Simulation summary

According to perturbation theory (r2SCAN), Si41C39 (space group P-4) (temperature: 900, bands: hse06, carriers: holes, doping: 19) has an electronic permittivity, as AMSET was given it of 6.8.
According to perturbation theory (r2SCAN), AuSbTe (space group P2_12_12_1) has an electronic permittivity, as AMSET was given it of 23.3.